Simulation summary

## Na3IBr6 (space group P21/c, #14)
r²SCAN+rVV10 results
electrons per atom (filled shells, I 5p): 4.2
electrons per atom (filled shells, Br 4p): 5.5
band centre from the valence band top (filled shells, Br 4p): -1.49 eV

## RbPbPS4 (space group P212121, #19)
r²SCAN+rVV10 results
electrons per atom (filled shells, S 3p): 4.7
band centre from the valence band top (filled shells, S 3p): -2.02 eV

## Th8Al4H11 (space group P-42m, #111)
r2SCAN results
electrons per atom (filled shells, H 1s): 1.0
band centre from the Fermi level (filled shells, H 1s): -5.17 eV

## ScRu5Ga6 (space group Immm, #71)
r2SCAN results
electrons per atom (filled shells, Sc 3d): 1.9
band centre from the Fermi level (filled shells, Sc 3d): -2.56 eV
electrons per atom (filled shells, Ru 4d): 7.5
band centre from the Fermi level (filled shells, Ru 4d): -2.27 eV
electrons per atom (filled shells, Ga 4s): 1.0
band centre from the Fermi level (filled shells, Ga 4s): -7.61 eV

## Ba2FeInO5 (space group Imma, #74)
r²SCAN+U results
electrons per atom (filled shells, Ba 5p): 5.9
band centre from the valence band top (filled shells, Ba 5p): -11.07 eV
electrons per atom (filled shells, Fe 3d): 5.8
band centre from the valence band top (filled shells, Fe 3d): -5.16 eV
electrons per atom (filled shells, In 5s): 0.6
band centre from the valence band top (filled shells, In 5s): -5.18 eV

## C14H34N4O4 (space group P-1, #2)
r²SCAN+rVV10 results
electrons per atom (filled shells, C 2p): 2.9
band centre from the valence band top (filled shells, C 2p): -3.88 eV
electrons per atom (filled shells, H 1s): 0.7
band centre from the valence band top (filled shells, H 1s): -4.62 eV
electrons per atom (filled shells, O 2p): 4.8
band centre from the valence band top (filled shells, O 2p): -2.83 eV

## SrEuCu2S2F2 (space group P4mm, #99)
r2SCAN results
electrons per atom (filled shells, S 3p): 5.0
band centre from the valence band top (filled shells, S 3p): -5.33 eV
electrons per atom (filled shells, F 2p): 5.6
band centre from the valence band top (filled shells, F 2p): -7.46 eV

## Ba6N3Br2Cl (space group C2/m)
r²SCAN+rVV10 results
electrons per atom (filled shells, Cl 3p): 5.7
band centre from the valence band top (filled shells, Cl 3p): -4.58 eV

## SrCoRuSi2 (space group I-4m2, #119)
r2SCAN results
electrons per atom (filled shells, Co 3d): 8.1
band centre from the Fermi level (filled shells, Co 3d): -1.60 eV
electrons per atom (filled shells, Ru 4d): 7.7
band centre from the Fermi level (filled shells, Ru 4d): -2.71 eV
electrons per atom (filled shells, Si 3p): 3.0
band centre from the Fermi level (filled shells, Si 3p): -3.15 eV

## ZrTaMn2Ir2Al2 (space group P-4m2, #115)
r2SCAN results
electrons per atom (filled shells, Ir 5d): 8.0
band centre from the Fermi level (filled shells, Ir 5d): -3.78 eV
electrons per atom (filled shells, Al 3p): 2.6
band centre from the Fermi level (filled shells, Al 3p): -3.83 eV

## Tl2TeI4Cl2 (space group C2/m, #12)
r²SCAN+rVV10 results
electrons per atom (filled shells, Tl 6s): 2.0
band centre from the valence band top (filled shells, Tl 6s): -4.10 eV
electrons per atom (filled shells, Tl 6p): 0.8
electrons per atom (filled shells, Te 5s): 2.0
band centre from the valence band top (filled shells, Te 5s): -11.01 eV
electrons per atom (filled shells, Te 5p): 3.0

## Y3RhPt2InSn2 (space group Amm2, #38)
r2SCAN results
electrons per atom (filled shells, Sn 5p): 2.8
band centre from the Fermi level (filled shells, Sn 5p): -2.97 eV

## Rh3Te2 (space group Cmcm)
r2SCAN results
electrons per atom (filled shells, Rh 4d): 8.4
band centre from the Fermi level (filled shells, Rh 4d): -2.61 eV
electrons per atom (filled shells, Te 5s): 1.7
band centre from the Fermi level (filled shells, Te 5s): -13.03 eV
electrons per atom (filled shells, Te 5p): 3.9
band centre from the Fermi level (filled shells, Te 5p): -5.24 eV

## MoPt3Si4 (space group Pnma, #62)
r2SCAN results
electrons per atom (filled shells, Mo 4d): 5.6
band centre from the Fermi level (filled shells, Mo 4d): -3.10 eV
electrons per atom (filled shells, Pt 5d): 8.9
band centre from the Fermi level (filled shells, Pt 5d): -4.89 eV
electrons per atom (filled shells, Si 3p): 2.7
band centre from the Fermi level (filled shells, Si 3p): -4.87 eV

## Pd8As (space group I4/mmm)
r2SCAN results
electrons per atom (filled shells, Pd 4d): 9.3
band centre from the Fermi level (filled shells, Pd 4d): -2.58 eV
electrons per atom (filled shells, As 4s): 1.7
band centre from the Fermi level (filled shells, As 4s): -11.37 eV
electrons per atom (filled shells, As 4p): 3.2
band centre from the Fermi level (filled shells, As 4p): -4.89 eV

## C5H5NO5S (space group P212121, #19)
r²SCAN+rVV10 results
electrons per atom (filled shells, C 2p): 2.5
band centre from the valence band top (filled shells, C 2p): -5.23 eV
electrons per atom (filled shells, H 1s): 0.7
band centre from the valence band top (filled shells, H 1s): -5.40 eV
electrons per atom (filled shells, O 2p): 4.6
band centre from the valence band top (filled shells, O 2p): -3.38 eV